Calculated properties

1. PtRhIn2 in P4/mmm: r2SCAN meta-GGA enthalpy of formation -0.5 eV atom⁻¹
2. Sc0.2In1.8Si2O7 in C2/m, random alloy: r2SCAN meta-GGA enthalpy of formation -2.6 eV atom⁻¹
3. CsPbI2Cl in P4/mmm: r2SCAN+rVV10 enthalpy of formation -1.4 eV atom⁻¹
4. Pt4Cu7 in P-1: r2SCAN meta-GGA enthalpy of formation -0.1 eV atom⁻¹
5. ScBN2 in R3m: DFT-LDA (remark: doubtful: it includes the strain energy of another functional's geometry) enthalpy of formation -1.1 eV atom⁻¹
6. thallium(I) sulfide in P31m: r2SCAN+rVV10 enthalpy of formation -0.4 eV atom⁻¹ [observed: Tl2S (R-3): formation enthalpy = -22.7 kcal/mol (298 K)]
7. NbRuIrCo in Pmmm: SCAN (remark: doubtful: it includes the strain energy of another functional's geometry) enthalpy of formation -0.4 eV atom⁻¹
8. TiW2Cr in F-43m: r2SCAN meta-GGA enthalpy of formation 0.1 eV atom⁻¹
9. Ca2SbF in Cmce: r2SCAN+rVV10 enthalpy of formation -2.3 eV atom⁻¹
10. TaTiNbW4Cr in R-3m, ordered R-3m structure with 0% unlike-atom pairs: DFT-LDA (remark: doubtful: it includes the strain energy of another functional's geometry) enthalpy of formation 0.0 eV atom⁻¹
11. ScNi2Al4 in Pnma: r2SCAN meta-GGA enthalpy of formation -0.6 eV atom⁻¹
12. RbBeCl3 in Cmc21: GGA-PBEsol enthalpy of formation -1.8 eV atom⁻¹